At the MACE-MPA-0 (machine-learned potential) level, SnPbHgO2Cl2 (Cm) shows a unit cell volume (14 atoms) of 318.8 Å³.
At the DFT (PBEsol) level, VWSi4 (Cmmm) shows a unit cell volume (12 atoms) of 156.0 Å³.
According to DFT (PBE), YBCO (YBa2Cu3O7) has a volume of the unit cell of 181.2 Å³ and a number of atoms in the cell of 13.
According to r2SCAN meta-GGA, orthorhombic K$_{2}$RuO$_{4}$ (Pnma, #62) has a unit cell volume of 501.8 Å³, a number of atoms in the cell of 28 and a volume per atom of 17.92 Å³.
According to DFT (PBEsol), cubic Ti$_{2}$Ni$_{6}$B (Fm-3m, #225) has a cell volume V of 395.8 Å³, a number of atoms in the cell of 36 and a volume per atom of 10.99 Å³.
At the DFT (PBEsol) level, BaSrTiPbO6 (Cm) shows a cell volume (20 atoms) of 272.4 Å³ and a volume per atom of 13.62 Å³.
According to DFT (PBEsol), Au3In3N2P2 (P4mm) has a volume of the unit cell (Z = 1) of 187.1 Å³.
At the WC level, monoclinic Ti$_{4}$GeSi$_{7}$ (C2, #5) shows a volume of the conventional unit cell of 339.5 Å³ and a number of formula units Z of 2.
According to r2SCAN+rVV10, trigonal TlAgNpBr$_{6}$ (P-31c, #163) has a volume of the unit cell of 626.9 Å³ and a number of formula units Z of 2.
At the rev-vdW-DF2 level, rhombohedral InB$_{4}$As$_{5}$ (R3m, #160) shows a volume of the conventional unit cell (hexagonal axes) of 502.6 Å³, a number of formula units Z of 3 and a volume per atom of 16.75 Å³.
At the r2SCAN+U level, monoclinic MgPtV$_{2}$O$_{8}$ (C2/m, #12) shows a volume of the conventional unit cell of 292.8 Å³ and a number of atoms in the cell of 24.
At the r2SCAN+D3(BJ) level, trigonal HgB$_{2}$C$_{8}$N$_{8}$ (P-3m1, #164) shows a unit-cell volume of 310.2 Å³, a number of formula units Z of 1 and a volume per atom of 16.33 Å³.